Computed values

Task: estimate the r2SCAN+U+rVV10 result for Cl6 Co2 K1 (C2/c, No. 15).
Answer: total magnetic moment 0.00 μB per formula unit

Task: estimate the r2SCAN+D4 result for Ru2VSi (Fm-3m) (remark: in its own antiferromagnetic order).
Answer: total magnetic moment 0.00 μB per formula unit

Q: What does r²SCAN give for potassium thioantimonite (K3SbS3) (R3m, No. 160)?
A: The total magnetic moment is 0.00 μB per formula unit.

Task: estimate the r²SCAN result for Ni1 P2 Ta1 (P6_3/mmc, No. 194).
Answer: total magnetic moment 0.00 μB per formula unit

Task: estimate the r²SCAN result for O6 Pa2 Pb1 (I4/mmm, No. 139).
Answer: total magnetic moment 0.00 μB per formula unit

Q: What does r2SCAN+U give for magnesium metavanadate (MgV2O6) (C222, No. 21)?
A: The total magnetic moment is 0.00 μB per formula unit.

Task: estimate the r2SCAN+rVV10 result for alpha-Ti2Se.
Answer: total magnetic moment 0.00 μB per formula unit

Task: estimate the r²SCAN result for Li1 Mn2 Pd3 (C2/m, No. 12).
Answer: total magnetic moment 0.00 μB per formula unit

Q: What does r2SCAN+rVV10 give for titanium diphosphide (TiP2) (P4/nmm, No. 129)?
A: The total magnetic moment is 0.00 μB per formula unit.

Q: What does r²SCAN give for B2 Pt3 (P6_3/mmc, No. 194)?
A: The total magnetic moment is 0.00 μB per formula unit.

Task: estimate the r2SCAN+rVV10 result for Br4 Li3 Rb1 (Pmn2_1, No. 31).
Answer: total magnetic moment 0.00 μB per formula unit

Q: What does PBEsol give for N3 Y2 Zr2 (C2/m, No. 12)?
A: The total magnetic moment is 0.00 μB per formula unit.